Task: estimate the r²SCAN result for V5Ru6Ge (P2/m) (remark: metallic, and in good metals electrons carry most of the heat).
Answer: bulk over shear modulus 2.43, longitudinal sound speed 6.46 km/s, transverse sound speed 3.33 km/s, mean sound speed 3.73 km/s, Debye temperature 467 K and minimum lattice thermal conductivity 1.3 W/(m K)

Q: What does r²SCAN give for Ag4ZrS4 (I-42m)?
A: The bulk over shear modulus is 3.27, the longitudinal sound speed is 3.57 km/s, the transverse sound speed is 1.67 km/s, the mean sound speed is 1.88 km/s, the Debye temperature is 196 K and the minimum lattice thermal conductivity is 0.47 W/(m K).

Task: estimate the r²SCAN result for ScCu4Au (F-43m) (remark: metallic, and in good metals electrons carry most of the heat).
Answer: bulk over shear modulus 2.65, longitudinal sound speed 4.68 km/s, transverse sound speed 2.34 km/s, mean sound speed 2.63 km/s, Debye temperature 327 K and minimum lattice thermal conductivity 0.91 W/(m K)

Task: estimate the r²SCAN+rVV10 result for Cs2SeCl6 (Fm-3m).
Answer: bulk over shear modulus 1.77, longitudinal sound speed 2.84 km/s, transverse sound speed 1.61 km/s, mean sound speed 1.79 km/s, Debye temperature 173 K and minimum lattice thermal conductivity 0.35 W/(m K)